Simulation summary

| crystal | symmetry | theory | result |
|---|---|---|---|
| monoclinic Cl₂Li₅P | P2/m | MACE-MPA-0 (machine-learned potential) | unit cell volume 295.3 Å³; number of formula units Z 2 |
| RbTaF3 | Pm-3m | DFT (LDA) | unit cell volume 75.30 Å³; number of atoms in the cell 5; volume per atom 15.06 Å³ |
| trigonal B₃In₂O₉Y | P3̄c1 | DFT (r2SCAN) | unit cell volume 328.2 Å³; number of formula units Z 2 |
| rhombohedral IrPr₂Pt₃ | R3̄m | DFT (r2SCAN) | unit cell volume (hexagonal axes, Z = 3) 349.2 Å³; volume per atom 19.40 Å³ |
| monoclinic BiCaO₄Sb | Cm | SevenNet-l3i5 (machine-learned potential) | unit cell volume (Z = 2) 244.2 Å³; volume per atom 17.44 Å³ |
| tetragonal InY₄Zn | P4/mmm | DFT (r2SCAN) | unit cell volume (Z = 1) 166.9 Å³ |
| defect chalcopyrite zinc indium telluride | - | revPBE+D3 | unit cell volume (14 atoms) 452.2 Å³ |
| orthorhombic IrV | Cmcm | OFR2 | unit cell volume (Z = 8) 217.0 Å³; volume per atom 13.56 Å³ |
| TiGe2 | Pnma | DFT-PBEsol | unit cell volume 191.7 Å³; number of atoms in the cell 12 |
| Ba6S5Te | C2/m | r2SCAN+rVV10 | unit cell volume (Z = 2) 823.7 Å³ |
| Ca2ZnSi3 | Fmmm | DFT (r2SCAN) | unit cell volume (Z = 8) 991.7 Å³ |
| triclinic Ca₃Sr₇ | P1̄ | DFT-PBEsol | unit cell volume 483.2 Å³; number of formula units Z 1 |
| orthorhombic plumbous sulfate | Cmcm | DFT (r2SCAN) | unit cell volume 365.0 Å³; number of formula units Z 4 |
| CoNiSi4 | C2/m | GFN1-xTB (tight binding) | unit cell volume (24 atoms) 340.2 Å³ |
| tetragonal Br₆CsPb₂Rb | P4/mmm | DFT (r2SCAN) | unit cell volume (10 atoms) 416.6 Å³; volume per atom 41.66 Å³ |
| LaScGe2O7 | C2 | DFT (r2SCAN) | unit cell volume 301.8 Å³; number of atoms in the cell 22 |